Calculated properties

With r2SCAN, we obtain for trigonal Ca3Ga3SbSi2O14 [P321] an rms thermal displacement of Ca atoms parallel to c at 298 K of 0.097 angstrom, an rms vibrational amplitude of calcium in a direction perpendicular to c at 298 K of 0.136 angstrom, an rms thermal displacement of Ga atoms parallel to c at 298 K of 0.075 angstrom, an rms vibrational amplitude of gallium in a direction perpendicular to c at 298 K of 0.082 angstrom, an rms thermal displacement of Sb atoms parallel to c at 298 K of 0.062 angstrom and an rms vibrational amplitude of antimony in a direction perpendicular to c at 298 K of 0.072 angstrom.
With rVV10, we obtain for 3R-NbS2 an atomic volume of 20.0 Å^3/atom.
With SevenNet-l3i5 (machine-learned potential), we obtain for RbNbSe3 [Cmc21] a lowest q = 0 optical phonon frequency ν_opt (minus sign if imaginary) of 10.29 1/cm.
Calculations on SiH3BrClF [Pnma] with rVV10 (remark: doubtful) yield a harmonic average of the effective mass of holes over crystal directions of 3.147 mₑ.
With r2SCAN, we obtain for orthorhombic SrCuO2 an a-axis CTE at 300 K of 19.5 ppm/°C, a thermal expansion coefficient along the b axis at 300 K of 4.1 ppm/°C and a coefficient of thermal expansion (CTE) in the c direction at 300 K of 10.7 ppm/°C.
With r2SCAN, we obtain for orthorhombic NdBO3 (temperature: 600 K) a phonon frequency below which 50% of the heat is carried of 68 1/cm and a phonon frequency below which 90% of the heat is carried of 307 1/cm.
Calculations on pyrochlore Lu2V2O7 (+2.4% [110] uniaxial strain, lateral dimensions fixed) with r2SCAN (remark: without LO-TO splitting) yield a highest Γ-point phonon frequency of 740 1/cm.
Calculations on HgP2 [P63/mmc] with HSE06, on the structure from r2SCAN+rVV10, of the electrons alone, at long wavelengths yield a HSE06 birefringence of 1.018 and a refractive index from the HSE06 hybrid functional of 4.429.
With r2SCAN, we obtain for Y6Zn2Ga [Immm] a shortest Zn–Zn bond length of 2.48 angstrom, a shortest Y–Zn distance of 2.86 angstrom and a shortest Y–Ga distance of 3.08 angstrom.
Calculations on In substituting for Ca (site 1 of 3) in monoclinic Ca5MgS6 [C2/m] (In doping level: 20%) with r2SCAN yield a net spin magnetic moment per cell of 0.969 μB and a largest atomic spin magnetic moment of 0.339 μB.
With r2SCAN+rVV10, we obtain for triclinic C16H18Cs2N4O12V2 [P-1] a high-frequency edge of the phonon DOS of 3565 1/cm, a highest zone-center longitudinal optical phonon frequency of 3565 1/cm, an average phonon frequency of 980 1/cm, a TD derived from the average phonon frequency of 1881 K, a maximum phonon gap width Δω_max of 1429 1/cm and a vibrational energy at 0 K of 182.3 meV per atom.
With HSE06, we obtain for tetragonal SrHF [P4/nmm] a calculated smallest direct gap of 3.99 eV and a calculated Eg (with SOC) of 3.99 eV.
With r2SCAN with HSE06 band edges, we obtain for interstitial H in DyPtSb [F-43m] (in the growth that favours it most) a defect formation energy at mid-gap of 1.64 eV.
With GW (G0W0@PBE), we obtain for CuAu-ordered GaP0.5As0.5 a calculated minimum direct band gap of 1.662 eV. Measurements on GaP0.5As0.5 (alloy, F-43m) find a smallest direct gap of 2.04 eV (polycrystal, 1e+17 carriers per cm³, 300 K, electroreflectance).
Calculations on monoclinic GeBr2 [P21/c] with r2SCAN+rVV10 yield a density of states effective mass for electrons of 0.61 mₑ, a conduction-band effective DOS at 300 K of 1.2e+19 cm⁻³, an energy offset of the second conduction band from the first of 0.20 eV, a hole effective mass mp* of 2.6 mₑ, a hole density-of-states effective mass of 4.3 mₑ and an effective valence band density of states (300 K) of 2.3e+20 cm⁻³.
Calculations on tetragonal AgIn4GaSe8 [P-42m] with r2SCAN+rVV10 and r2SCAN (remark: signs depend on the cell's orientation) yield a piezoelectric constant e14 of -0.23 C m⁻² and a piezoelectric constant e36 of -0.31 C m⁻².
With HSE06, we obtain for triclinic C14H10N2O [P-1] a calculated smallest direct gap of 3.69 eV and a calculated Eg (with SOC) of 3.68 eV.
With r2SCAN+rVV10, we obtain for rhombohedral CsTa4S8 [R-3m] a Ta-5d N(EF) per eV per Ta atom of 1.39 and a S-3p N(EF) per eV per S atom of 0.19.
With r2SCAN, we obtain for CeTcAsN [P4/nmm] a total magnetic moment per atom of 0.20 μB per atom.
With r2SCAN, we obtain for FrAl(SO4)2 [P-3] an energy separation between the two highest valence bands of 0.00 eV.
Calculations on Mg3Se2S [P-3m1] with r2SCAN yield a bulk elastic modulus of 70 GPa.
Calculations on a neutral vacancy on the Sc sublattice in tetragonal Sc5Pd4Ag [P4/mmm] (Wyckoff position 2g (0, 0, 0.39), Sc-rich limit) with r2SCAN yield an E_f of 1.91 eV.
Calculations on N on the S site in sodalite-type Mg4P6N12S (at the defect's most favorable μ limit) with r2SCAN with HSE06 band edges yield a formation energy at the VBM for charge state 0 of 2.02 eV and a formation energy at the VBM for charge state -1 of 3.81 eV.
With r2SCAN, we obtain for orthorhombic BaAu2SnSe4 [I222] a calculated density of 6.73 g/cm³, an E_compound − E_competing phases of 17 meV per atom and a cohesive energy Ec of 3.61 eV/atom.
With HSE06, we obtain for the B–F complex (B(Ga)–F(N)) in GaN a transition level ε(2+/0) measured from the VBM of 2.70 eV and a transition level ε(2+/0) measured down from the CBM of 0.50 eV.
Calculations on La(SeO3)2 [P21/c] with r2SCAN yield an energy above the convex hull of 95 meV per atom, a cohesive energy Ec of 4.52 eV/atom and a calculated density of 4.44 g/cm³.
With HSE06, we obtain for a vacancy on the La sublattice in hexagonal La2O3 (remark: the host may rearrange around v_La(0)) a net magnetic moment of the defect with charge 0 of 1 μB.
With r2SCAN+U, we obtain for tetragonal Ca2Cu3O4Br2 [I4/mmm] a calculated smallest direct gap of 2.17 eV.
With r2SCAN+rVV10, we obtain for orthorhombic ordered BaSe0.25S0.75 [Cmmm] (temperature: 600 K) a lattice thermal conductivity κL of an individual 100 nm crystallite along the a axis of 1.7 W/m·K, a lattice thermal conductivity κL of an individual 100 nm crystallite along the b axis of 1.6 W/m·K and an intragrain lattice thermal conductivity along c for a grain size of 100 nm of 1.8 W/m·K.
With phonons at Γ and the response to a field (r2SCAN+rVV10), we obtain for cubic Cs3Bi [Fm-3m] (temperature: 300, bands: hse06, carriers: electrons, doping: 19) a static dielectric constant used in AMSET of 16.2 and an effective PO phonon energy ħω_PO of 8 meV.
Calculations on monoclinic Ag2CdSnTe3S [Cm] with r2SCAN + spin-orbit coupling (remark: The undoped crystal's own electrons and holes change the coefficient by 10 μV/K or more up to 10¹⁸ per cm³ at 300 K, up to 10¹⁹ at 600 K and up to 10²⁰ at 900 K, and the second set's often at heavier doping and lower temperature too. Those values, of which some even have their sign reversed, hang on the gap, and on giving electrons and holes the same relaxation time. r2SCAN usually makes a gap too narrow. HSE06 gives these bands a gap of 0.57 eV) yield a ratio of electrical conductivity to relaxation time along the highest-conductivity axis at 300 K without doping of 0.037 ×10¹⁸ per Ω m s, a ratio of electrical conductivity to relaxation time along the highest-conductivity axis at 600 K without doping of 0.51 ×10¹⁸ per Ω m s, a ratio of electrical conductivity to relaxation time along the highest-conductivity axis at 900 K without doping of 1.7 ×10¹⁸ per Ω m s, an undoped electrical conductivity normalised by relaxation time τ (second principal axis, 300 K) of 0.021 ×10¹⁸ per Ω m s, an undoped electrical conductivity normalised by relaxation time τ (second principal axis, 600 K) of 0.35 ×10¹⁸ per Ω m s and an undoped electrical conductivity normalised by relaxation time τ (second principal axis, 900 K) of 1.2 ×10¹⁸ per Ω m s.
Calculations on rhombohedral Tl2Nb6VCl18 [R-3] with r2SCAN+U yield a stiffness matrix element C15 of -3.5 GPa.